Calculated properties

With hybrid DFT (HSE06), we obtain for AcTiAsO2 (space group Cmcm) a computed band gap with spin-orbit coupling of 0.05 eV.
With DFT (r2SCAN), we obtain for Fe3Ir (space group Pmmn) a computed band gap with spin-orbit coupling of 0.00 eV.
With hybrid DFT (HSE06), we obtain for PtAsP (space group P21/c) a computed band gap with spin-orbit coupling of 0.00 eV.
With r2SCANh, we obtain for tetragonal Sc10Se19 (space group P42/n) a computed band gap with spin-orbit coupling of 0.52 eV, a density of 5.43 g/cm³ and an energy above competing phases of 174 meV/atom.
With DFT (r2SCAN), we obtain for monoclinic HfTi2Ni2Pd2As4 (space group Pm) a computed band gap with spin-orbit coupling of 0.00 eV.
With DFT (r2SCAN), we obtain for orthorhombic CrCmS3 (space group Pnma) a computed band gap with spin-orbit coupling of 0.77 eV.
With r2SCAN+rVV10, we obtain for orthorhombic ordered Sr1.5Ca0.5Sb (space group Ibam) a computed band gap with spin-orbit coupling of 0.00 eV.
Calculations on orthorhombic BaSrAuSi3 (space group Fmmm) with DFT (r2SCAN) yield a computed band gap with spin-orbit coupling of 0.00 eV.
Calculations on a random alloy of HfSe1.875S1.125 (space group P21/m) with hybrid DFT (HSE06) yield a computed band gap with spin-orbit coupling of 1.35 eV, a computed least direct gap of 1.61 eV and a computed gap bowing of 0.35 eV.
With DFT (r2SCAN), we obtain for LaY2Au (space group Pnma) a computed band gap with spin-orbit coupling of 0.00 eV.
Calculations on rhombohedral K4TlLa3S8 (space group R-3m) with hybrid DFT (HSE06) yield a computed band gap with spin-orbit coupling of 1.21 eV.
Calculations on monoclinic ordered MnTe0.5Se1.5 (space group Pm) with r2SCAN+rVV10 yield a computed band gap with spin-orbit coupling of 0.00 eV.